## Zr2Ru3Bi2 in R3m
r²SCAN results
effective mass of electrons: 0.55 m₀

## CaTaNbO6 in Cm
r²SCAN results
remark: doubtful
effective mass of electrons: 1.53 m₀